DFT results

crystal  symmetry  case  method  remark  result  lab value
orthorhombic Ba₂AuGe  Cmcm, orthorhombic  -  r2SCAN  metallic, and in good metals electrons carry most of the heat  K/G 1.97; speed of sound (longitudinal) 2.65 km/s; S-wave velocity V_S 1.46 km/s; average speed of sound 1.62 km/s; characteristic Debye temperature Θ 147 K; glass limit of κ_lat 0.29 W m-1 K-1  -
orthorhombic CaZrO₃  Pnma, orthorhombic  point defect Zr_{Ca}, at the allowed chemical potentials that minimize its formation energy  r2SCAN with HSE06 band edges  further charges may be stable  ΔH_f (E_F = E_VBM + E_g/2) -2.67 eV  -
orthorhombic Mg₄N₂HF  Imma, orthorhombic  -  WC  doubtful: it includes the strain energy of another functional's geometry  E_form -1.17 eV/atom  -
Mn6O7F5  Amm2  -  r2SCAN+U  -  E_form -2.27 eV/atom  -
triclinic C₁₅H₇FO₂  P-1, triclinic  -  r2SCAN+rVV10  -  volume per atom 9.9 A^3/atom  -
PbZrO3  P4mm  electrons  HSE06 + SOC  -  thermoelectric power at 600 K and a carrier density of 1e+18 cm⁻³ -455 μV K⁻¹; thermoelectric power at 600 K and a carrier density of 1e+19 cm⁻³ -261 μV K⁻¹; thermoelectric power at 600 K and a carrier density of 1e+20 cm⁻³ -97 μV K⁻¹  -
orthorhombic ScPtIn₂  Cmcm, orthorhombic  -  r2SCAN  -  reflectance (λ = 450 nm) 52 %; reflectance (λ = 550 nm) 52 %; reflectance (λ = 633 nm) 54 %; reflectance (λ = 650 nm) 55 %  -
monoclinic SnSi₇  Cm, monoclinic  (001) in-plane biaxial strain of +1.6%  PBEsol  without LO-TO splitting  maximum zone-center phonon frequency (no LO-TO splitting) 487 cm-1  -
orthorhombic Sc₄In₃N₇  Imm2, orthorhombic  point defect Al_{In} (site 3 of 3), 1 of 6 replaced  MACE-MPA-0 (machine-learned potential)  -  energy of substitution -2.50 eV  -
orthorhombic BaAgGe  Pmma, orthorhombic  -  r2SCAN  -  mean Bader effective charge Q_B of Ba 1.26 e; mean Bader effective charge Q_B of Ag -0.53 e; mean Bader effective charge Q_B of Ge -0.74 e  -
rhombohedral Tl₂HfBr₆  R-3, rhombohedral  -  r2SCAN+rVV10  -  E_hull 0.0 meV per atom; E_coh per atom 3.61 eV/atom; calculated density 6.25 g/cc; ΔH_f (incl. SOC) -1.313 eV/atom  -
Sc2CF2  P-3m1  -  r2SCAN+rVV10  -  energy offset between the first and second valence bands 0.00 eV  -
NiCr(PO4)2  P1  -  r2SCAN+U shifted to the HSE06 gap  -  index of refraction at 30° to the b-axis for a wavelength of 589 nm 1.59; 589 nm refractive index along an indicatrix axis inclined at 56° to a 1.62; index of refraction at 61° to the b-axis for a wavelength of 589 nm 1.77  -
NaCl-type DySb  -  -  r2SCAN+rVV10  -  N(E_F) including spin-orbit coupling 0.12 per eV per atom  -
tetragonal MnRhSnO₆  P4₂nm, tetragonal  -  r2SCAN+U  -  K/G 2.36; speed of sound (longitudinal) 7.46 km/s; S-wave velocity V_S 3.88 km/s; average speed of sound 4.34 km/s; characteristic Debye temperature Θ 588 K; glass limit of κ_lat 1.8 W m-1 K-1  -
hexagonal WSe₂  P6₃mc, hexagonal  conduction-band electrons  r2SCAN + SOC  The undoped crystal's own electrons and holes change the coefficient by 10 μV/K or more up to 10¹⁸ per cm³ at 900 K, and the second set's often at heavier doping and lower temperature too. Those values hang on the gap, and on giving electrons and holes the same relaxation time. r2SCAN usually makes a gap too narrow. HSE06 gives these bands a gap of 1.46 eV  thermoelectric power at 600 K and a carrier density of 1e+18 cm⁻³ -674 μV K⁻¹; thermoelectric power at 600 K and a carrier density of 1e+19 cm⁻³ -476 μV K⁻¹; thermoelectric power at 600 K and a carrier density of 1e+20 cm⁻³ -284 μV K⁻¹; thermoelectric power at 600 K and a carrier density of 1e+21 cm⁻³ -129 μV K⁻¹  -
ZrNi8Au3  R3m  -  r2SCAN + SOC  -  magnetocrystalline anisotropy constant 0.62 MJ/m³; magnetic anisotropy ΔE 0.075 meV per magnetic atom; anisotropy field 7.0 T; magnetic hardness parameter √(K/(μ₀M_s²)) 3.95; BH_max limit 10 kJ/m³; spin magnetization μ₀M 0.22 T  -
rhombohedral CuAu₄Zn₂Al  R-3m, rhombohedral  -  r2SCAN  -  elastic constant C11 204 GPa; elastic constant C12 122 GPa; elastic constant C13 101 GPa; elastic constant C33 212 GPa; elastic constant C44 22.0 GPa; elastic constant C14 -24.8 GPa  -
rhombohedral Y₂Sc  R3m, rhombohedral  -  r2SCAN  -  DOS at the Fermi level 0.83 per eV per atom  -
orthorhombic Bi₄O₄I₃Cl  Amm2, orthorhombic  -  r2SCAN shifted to the HSE06 gap + SOC  -  n_a(589 nm) 3.16; b-axis refractive index at 589 nm 3.10; refractive index along the c axis at 589 nm 2.74  -
rhombohedral Rb₂Pu₃TiO₁₂  R-3m, rhombohedral  -  r2SCAN  -  calculated electronic band gap 0.52 eV  -
tetragonal BaPt₂As  I-42d, tetragonal  -  r2SCAN+rVV10  -  volume per atom 27.2 A^3/atom  -
orthorhombic ZrTi₄N₆  Cmcm, orthorhombic  -  r2SCAN  -  E_form -1.83 eV/atom  -
orthorhombic CsSb  P2₁2₁2₁, orthorhombic  -  HSE06  -  calculated electronic band gap 1.12 eV  band gap = 0.8 eV